crystal & symmetry & system & method & ΔV/V0 [%] \\
\hline
bismuthyl fluoride & R-3m & at 9 gigapascals & hybrid DFT (HSE06) & -8.229 \\